Calculated properties

CsCdUTe₃ (Cmcm)
functional: r²SCAN+rVV10
site moments (U): 2.84 μB

TaCo4Zn (F-43m)
functional: r2SCAN
site moments (Ta): -0.43 μB
site moments (Co): 1.55 μB
site moments (Zn): -0.03 μB

Ni4Pd2O9 (P-3c1)
functional: r²SCAN+U
site moments (Pd): 0.03 μB

Y2Fe3Ni (R-3m)
functional: r2SCAN
site moments (Y): -0.43 μB
site moments (Fe): 2.67 μB
site moments (Ni): 0.59 μB

CaCo2ZnGe2 (P-3m1)
functional: r2SCAN
site moments (Co): 0.74 μB

MnRuAs6 (C2/m)
functional: r2SCAN
site moments (Mn): 3.22 μB
site moments (Ru): -0.08 μB

AgCu(SO4)2 (R-3)
functional: r²SCAN+U
site moments (Ag): 0.06 μB
site moments (Cu): 1.00 μB

MoFePt2 (I4/mmm)
functional: r2SCAN
site moments (Mo): -0.89 μB
site moments (Fe): 3.08 μB
site moments (Pt): 0.04 μB

CaEuP₂O₇ (P1̄)
functional: r2SCAN
site moments (Eu): 6.77 μB

ScTaMn₄ (R3m)
functional: r2SCAN
site moments (Sc): -0.27 μB
site moments (Ta): -0.71 μB

MnCoZn2 (I4/mmm)
functional: r2SCAN
site moments (Mn): 3.60 μB
site moments (Co): 1.59 μB
site moments (Zn): -0.06 μB

NaSrZnF6 (P312)
functional: r2SCAN
site moments (Zn): 0.28 μB
site moments (F): 0.12 μB

K₃BaI₄ (P6₃/mmc)
functional: r²SCAN+rVV10
site moments (Ba): 0.24 μB

Li₂TlCrF₈ (Cmmm)
functional: r²SCAN+U
site moments (Cr): 2.39 μB

LiReF₆ (R3̄)
functional: r2SCAN
site moments (Re): 0.93 μB
site moments (F): 0.06 μB

Nb2MnRh3 (Cmmm)
functional: r2SCAN
site moments (Nb): -0.49 μB
site moments (Mn): 3.54 μB

RbBe₂NpCl₈ (R3̄)
functional: r²SCAN+rVV10
site moments (Np): 3.70 μB

NiZr₄(PO₄)₆ (Pc)
functional: r²SCAN+U
site moments (Ni): 1.69 μB